DFT results

| crystal | symmetry | system | method | remark | result |
|---|---|---|---|---|---|
| MgIn₂Te₄ | I4̄2m | - | LDA | - | atomic volume 34 Å3/atom |
| AgCd2AlS4 | Aem2 | - | r2SCAN+D3(BJ) | doubtful: it includes the strain energy of another functional's geometry | E − E(I4̄2m ordering) 42.32 meV/atom |
| TiNbAu | P4/nmm | - | r2SCAN | - | bulk modulus B0 160 GPa |
| Cd₂SeS | P3m1 | - | r2SCAN | - | a 4.252 Å; unit cell dimension c 6.936 Å; mass density 5.134 g/cc; average nearest-neighbor distance 2.577 Å; average distance between S and its 4 nearest neighbours 2.568 Å |
| Y₃VO₅(OH)₃ | P2₁/m | T = 300 K | r2SCAN+U | - | phonon frequency at 50% of cumulative κ_lat (grain size 100 nm) 71 cm⁻¹ |
| Pd₂PtBi₆ | P3̄1m | - | r2SCAN+rVV10 | - | bulk modulus B0 83 GPa |
| Ir₂Al₉ | P2₁/c | - | r2SCAN | - | stiffness coefficient c46 -0.5 GPa |
| Zn3TeSe2 | Cc | Fe on Zn's site, site 4a at 0.03 0.41 0.02, in the growth that favours it most | r2SCAN+rVV10 with HSE06 band edges | - | defect formation energy at the valence band maximum (q = +1) -0.14 eV; defect formation energy at the valence band maximum (q = 0) 0.42 eV; defect formation energy at the valence band maximum (q = -1) 2.39 eV |
| BaPd₄In₂ | I4/mcm | - | r2SCAN | - | per-atom electron population of the occupied In(5p) states 2.1; normalized first moment of the occupied In 5p projected density of states about EF -2.90 eV |
| LiBa₂Si₃ | Fddd | - | r2SCAN | - | modulus of elasticity in shear 31.9 GPa; elastic modulus 76.4 GPa; ν 0.20; mass density 3.74 g/cc; modulus of hydrostatic compression 41.9 GPa; elastic anisotropy (universal index) 0.10 |
| Sc₅Ru₆Al | Immm | - | r2SCAN | - | density of states at the Fermi energy 0.78 per eV per atom |
| Mo(S₁₋ₓOₓ)₂ (x = 0.064) | R3m | disordered solid solution | r2SCAN+rVV10 | - | mixing energy per atom (ΔE_mix) 15.6 meV/atom; Ω (regular solution model) 0.389 eV per shared site; mass density 4.92 g/cc; deviation from Vegard's law, (V − V_Vegard)/V_Vegard 1.4 % |
| Sr₃PaTi₂O₉ | P3̄m1 | - | r2SCAN | - | density of states at the Fermi energy including spin-orbit interaction 0.21 per eV per atom |
| KInGeO₄ | P2₁/m | - | r2SCAN | - | electron effective mass for density of states calculations 0.40 m₀; 300 K effective density of conduction-band states NC 6.4e+18 per cm³; energy separation to the next conduction band 2.98 eV; mh 2.3 m₀; hole density-of-states effective mass 5.5 m₀; valence-band effective DOS at 300 K 3.2e+20 per cm³ |
| CaMg₁₄CrO₁₆ | Pmmm | - | r2SCAN+U | - | average Bader volume of Ca 9.7 Å^3; average Bader volume of Mg 4.6 Å^3; average Bader volume of Cr 9.3 Å^3; average Bader volume of O 14.2 Å^3 |
| glassy (SiO₂)₀.₆₁₅(MgO)₀.₃₄₄(Al₂O₃)₀.₀₄₂ | - | - | r2SCAN+rVV10 | a learned potential made the glass; this method failed its lab check; its conductivities tend to be low | kAF (T = 100 K) 0.486 W/(m·K); kAF (T = 150 K) 0.698 W/(m·K); kAF (T = 200 K) 0.844 W/(m·K); kAF (T = 250 K) 0.946 W/(m·K); kAF (T = 400 K) 1.12 W/(m·K); kAF (T = 500 K) 1.18 W/(m·K) |
| Na₅Nd₄Si₄O₁₆F | I4̄ | T = 300 K | r2SCAN | - | lattice contribution to the thermal conductivity 1.0 W/(m·K); κ_lat without phonon-isotope scattering 1.0 W/(m·K); phonon thermal conductivity for a grain size of 100 nm 0.95 W/(m·K); lattice component of thermal diffusivity 0.42 mm²/s; heat capacity at constant volume (Cv) 2.39 MJ/(m³ K) |
| RbCoIrS3 | P21/m | - | r2SCAN | - | Vzz(Rb) -4.78 ×10²¹ V/m²; electric field gradient asymmetry η at the rubidium nucleus 0.63; magnitude of e²qQ/h at the Rb site 15.4 MHz; highest zero-field quadrupole resonance frequency of the Rb nuclei 8.21 MHz; Vzz(Co) -5.17 ×10²¹ V/m² |
| Na₃InCr₂O₆ | C2/m | - | HSE06 | - | theoretical band gap Eg 4.6 eV |
| Cu₂Ge | P4/nmm | - | r2SCAN+SOC | - | formation energy from the elements 0.1 eV per atom |
| RhIr₃ | Pm3̄m | - | r2SCAN | - | real part of the dielectric constant at a wavelength of 633 nm -26; dielectric loss factor ε″ at 633 nm wavelength 39 |
| Ba₂AlNbO₆ | Fm3̄m | uniaxial [111] strain of +2.4% | r2SCAN | - | min. optical phonon freq. at Γ (imag. as negative) 128.6 cm⁻¹; one-third of the trace of the high-frequency dielectric tensor 4.529; long-wavelength refractive index n∞ averaged over polarisation directions 2.128; refractive index difference ne − no 0.011 |
| La₂Co₂Ni₁₅ | R3̄m | - | r2SCAN | - | per-atom electron population of the occupied La(5d) states 2.6; normalized first moment of the occupied La 5d projected density of states about EF -2.92 eV; per-atom electron population of the occupied La(4f) states 0.2; normalized first moment of the occupied La 4f projected density of states about EF -1.90 eV; per-atom electron population of the occupied Co(3d) states 7.7; normalized first moment of the occupied Co 3d projected density of states about EF -2.77 eV |
| DyHg | Pm-3m | - | r2SCAN | - | formation energy from the elements -0.6 eV per atom |